DFT-r2SCAN run on MgScZr (P3m1) finished: cell volume per atom = 23.7 Å³/atom
r²SCAN+rVV10 run on Sr2MnSbSe5 (Cmc2_1) finished: Se 4p-band center vs. EF (occupied states) = -2.31 eV
r²SCAN + SOC run on NbAs (I41md), holes (remark: The undoped crystal's own electrons and holes change the coefficient by 10 μV/K or more up to 10²⁰ per cm³ at 300 K, up to 10²⁰ at 600 K and up to 10²¹ at 900 K, and the second set's often at heavier doping and lower temperature too. Those values, of which some even have their sign reversed, hang on the overlap, and on giving electrons and holes the same relaxation time. r2SCAN can close a real gap. HSE06 gives these bands no gap) finished: 600 K Seebeck coefficient when doped to 1e+18 carriers per cubic centimeter = -8 μV K⁻¹, 600 K Seebeck coefficient when doped to 1e+19 carriers per cubic centimeter = -5 μV K⁻¹, 600 K Seebeck coefficient when doped to 1e+20 carriers per cubic centimeter = 28 μV K⁻¹, 600 K Seebeck coefficient when doped to 1e+21 carriers per cubic centimeter = 59 μV K⁻¹
DFT-r2SCAN run on La2IrSn8 (P4/mmm) finished: orbital-resolved DOS at EF for La 5d (eV⁻¹ per La atom) = 0.25, orbital-resolved DOS at EF for La 4f (eV⁻¹ per La atom) = 0.14, orbital-resolved DOS at EF for Ir 5d (eV⁻¹ per Ir atom) = 0.19, orbital-resolved DOS at EF for Sn 5s (eV⁻¹ per Sn atom) = 0.048, orbital-resolved DOS at EF for Sn 5p (eV⁻¹ per Sn atom) = 0.22
DFT-r2SCAN run on Rb3Cu2PdF9 (P-3m1) finished: total magnetic moment per atom = 0.00 μ_B/atom
DFT-r2SCAN run on Ba2PaO4 (Pbam) finished: square root of the per-axis mean-square displacement (MSD) of Ba at 0 K = 0.036 Å, square root of the per-axis mean-square displacement (MSD) of Pa at 0 K = 0.028 Å, square root of the per-axis mean-square displacement (MSD) of O at 0 K = 0.063 Å
r²SCAN+rVV10 with HSE06 band edges run on TeSe5 (C2), O-for-Se substitution (O_Se), site 4c at 0.11 0.62 0.82 finished: PL FWHM (300 K, electron capture, initial charge -1) = 0.26 eV
DFT-r2SCAN run on Rb2SnTe3O12 (R-3m) finished: formation energy per atom = -1.45 eV/atom
DFT-r2SCAN run on Nb4B (R-3m) finished: formation energy per atom = -0.09 eV/atom
r²SCAN+rVV10 run on Hf2NbIn(010) slab (Cmcm) finished: vacuum work function = 4.68 eV
r²SCAN+rVV10 run on CaAl2Te4 (I422) finished: energy above the hull (EAH) = 27 meV atom⁻¹, cohesive energy = 3.72 eV/atom, D_calc = 4.58 g/cm^3, formation energy with SOC = -0.889 eV/atom
r²SCAN with HSE06 band edges run on PtSi3P2 (P1), Si vacancy, site 1a at 0.2 0.74 0.84 (remark: further charges may be stable) finished: (+2/0) CTL above the VBM = 0.06 eV, (+2/0) CTL below the CBM = 0.96 eV, (0/-1) CTL above the VBM = 0.45 eV, (0/-1) CTL below the CBM = 0.57 eV, (-1/-2) CTL above the VBM = 0.86 eV, (-1/-2) CTL below the CBM = 0.16 eV
DFT-r2SCAN run on Ca2YAu2 (P4/mbm) finished: real dielectric function ε1(633 nm) = -11, ε2 at 633 nm = 14
DFT-r2SCAN run on Ti3Ni4Si4 (Immm) finished: formation energy per atom = -0.80 eV/atom
DFT-r2SCAN run on CaGeO3 (calcium metagermanate) (C2/c) finished: Ca a-axis RMS displacement at 298 K = 0.095 Å, b-axis RMS displacement of Ca at 298 K = 0.087 Å, rms vibrational amplitude of calcium in the c direction at 298 K = 0.083 Å, Ge a-axis RMS displacement at 298 K = 0.068 Å, b-axis RMS displacement of Ge at 298 K = 0.079 Å, rms vibrational amplitude of germanium in the c direction at 298 K = 0.071 Å
r²SCAN+U+rVV10 run on C2H7K2NO13V2 (P-1) finished: shortest O–H distance = 0.97 Å, shortest N–H distance = 1.03 Å, shortest C–H distance = 1.09 Å, shortest C–O distance = 1.25 Å, O–O nearest-neighbor distance = 1.44 Å, shortest V–O distance = 1.61 Å
DFT-HSE06 run on SnNbO3F (Pna2_1) finished: theoretical energy gap = 2.07 eV
r²SCAN+rVV10 run on FeNi3S4 (P-43m) (remark: doubtful) finished: cell volume per atom = 16.7 Å³/atom
r²SCAN shifted to the HSE06 gap run on OsSi4As4 (P1) finished: refractive index n (λ → ∞) = 3.60, ε_inf = 13.0, index of refraction at 589 nm = 4.12, static electronic birefringence = 0.127, birefringence at a wavelength of 589 nm = 0.215, direct-transition absorption onset at α = 1 × 10⁴ cm⁻¹ = 2.40 eV
DFT-r2SCAN run on AuSbAs2 (C2/m) finished: occupation n_5d per Au atom = 9.6, Au 5d-band center vs. EF (occupied states) = -4.99 eV, occupation n_5s per Sb atom = 1.8, Sb 5s-band center vs. EF (occupied states) = -9.23 eV, occupation n_5p per Sb atom = 3.2, Sb 5p-band center vs. EF (occupied states) = -3.52 eV
PBEsol+DMFT at 600 K with a fixed double counting run on YFe4Ge2 (Pnnm) finished: percentage of magnetic-ion-derived states at the poorer edge of the DMFT gap Eg, reported as 0 if Eg is zero or set by a wide band = 0.00 %, site-averaged persistent magnetic moment μ_Fe in DMFT = 1.54 μB
DFT-HSE06 run on zinc-blende SiGe, +0.75% uniaxial strain along [110] finished: minimum optical phonon frequency ω_min at the Γ point (imaginary modes negative) = 419.0 cm-1
HSE06 + SOC run on Ba2GaTaO6 (Fm-3m), p-type carriers finished: 300 K Seebeck coefficient when doped to 1e+18 carriers per cubic centimeter = 740 μV K⁻¹, 300 K Seebeck coefficient when doped to 1e+19 carriers per cubic centimeter = 542 μV K⁻¹, 300 K Seebeck coefficient when doped to 1e+20 carriers per cubic centimeter = 345 μV K⁻¹, 300 K Seebeck coefficient when doped to 1e+21 carriers per cubic centimeter = 160 μV K⁻¹
r²SCAN+rVV10 run on 3R-tungsten(IV) selenide, at 600 K finished: ω at 50% κph accumulation (100 nm grains) = 80 cm-1, ω at 90% κph accumulation (100 nm grains) = 121 cm-1